DFT results

orthorhombic Cs$_{2}$Cd$_{3}$Te$_{4}$ (space group Ibam, orthorhombic) (structure from r2SCAN with the rVV10 vdW correction) was studied in evGW0, where its theoretical band gap E$_{g}$ equals 3.11 eV. Experiment gives Cs2Cd3Te4 (Ibam) a band gap of 2.45 eV (single crystal, direct, undoped).

Within revTPSS, trigonal Zn$_{4}$S$_{2}$SeTe (space group P3m1, trigonal) is found to have a theoretical band gap E$_{g}$ of 0.51 eV.

Within r2SCAN+SOC, orthorhombic In$_{3}$AlP$_{3}$As (space group Amm2, orthorhombic) (using the Ga$_{3}$AlP$_{3}$As cell parameters) is found to have a theoretical band gap E$_{g}$ of 1.36 eV.

Within r2SCAN+D4, Sr3P2 (space group C2/m) is found to have a theoretical band gap E$_{g}$ of 1.99 eV.

monoclinic C$_{10}$H$_{10}$F$_{2}$N$_{6}$O$_{6}$ (space group P2$_{1}$/c, monoclinic) was studied in hybrid DFT (HSE06), where its theoretical band gap E$_{g}$ equals 4.32 eV.

cubic ZrBe$_{13}$ (space group Fm$\bar{3}$c, cubic) was studied in DFT (r2SCAN), where its theoretical band gap E$_{g}$ equals 0.00 eV. In experiments on it, the band gap is 0 eV (a metal, no gap).

Within DFT (PBEsol), rhombohedral Na$_{2}$CuSnCl$_{6}$ (space group R3, rhombohedral) is found to have a theoretical band gap E$_{g}$ of 0.00 eV.

Within DD-r2SCANH with spin-orbit coupling, Ba3CdTa2O9 (space group P-3m1) is found to have a theoretical band gap E$_{g}$ of 5.86 eV.